DFT results

DFT (r2SCAN) gives Au3 Be4 Cu1 (space group R3) a total spin moment of 0.00 μB/formula unit.
hybrid DFT (HSE06) predicts that Al1 C2 Li1 O6 (space group R-3) has a magnetic moment of 0.00 μB per formula unit.
hybrid DFT (HSE06) gives Y2O2Te (space group P-3m1) a total magnetic moment of 0.00 μB per formula unit.
r2SCAN+rVV10 predicts that F5 P1 (space group P6_3/mmc) has a total spin moment of 0.00 μB/formula unit.
r2SCAN+rVV10 predicts that MgMnTe2 (space group P-4m2) has a net magnetisation per formula unit of 0.00 Bohr magnetons.
r2SCAN+U+rVV10 gives CuMg4O5 (space group C2/m) (remark: the magnetic order is undecided) a net moment per formula unit of 1.0 μB.
r2SCAN+U predicts that Ag1 Cr1 F6 Ni1 (space group P-31c) has a total magnetic moment of 1.00 μB per formula unit.
r2SCAN+U gives Mg3 Ni1 O48 P16 V4 (space group P2) (remark: the magnetic order is undecided) a magnetic moment per formula unit of 10.00 μB.
DFT (r2SCAN) predicts that Cu2 Rb1 Sb2 (space group C2/m) has a total magnetic moment of 0.00 μB per formula unit.
DFT (r2SCAN) predicts that Al1 Hf1 N4 Ta1 (space group P2_1/c) has a magnetic moment of 0.00 μB per formula unit.
r2SCAN+rVV10 predicts that Ge2 P4 Si1 (space group R-3) has a magnetic moment per formula unit of 0.00 μB.
DFT (r2SCAN) predicts that B2 Ti1 W1 (space group Amm2) has a total magnetic moment of 0.00 μB per formula unit.
DFT (r2SCAN) gives Bi2 K4 Mg1 (space group R-3m) a total magnetic moment of 0.00 μB/formula unit.
DFT (PBEsol) predicts that Cr3 N1 Pt1 (space group Pm-3m) has a net magnetic moment of 1.04 μB per formula unit.
DFT (r2SCAN) predicts that Co1 N1 O1 Zn1 (space group P4/nmm) has a total magnetic moment of 0.00 μB per formula unit.
DFT (r2SCAN) gives Bi1 Fe2 Li1 O4 (space group P4/nmm) a magnetic moment of 0.00 μB/formula unit.